First-principles data

| Compound | Space group | System | Functional | Remark | q_max (most positive stable charge) [e] | Minimum stable charge [e] |
|---|---|---|---|---|---|---|
| diamond cubic Si | Fd-3m | Sb on Si's site next to Se on Si's site | HSE06 | shallow levels aren't counted | 2 | 0 |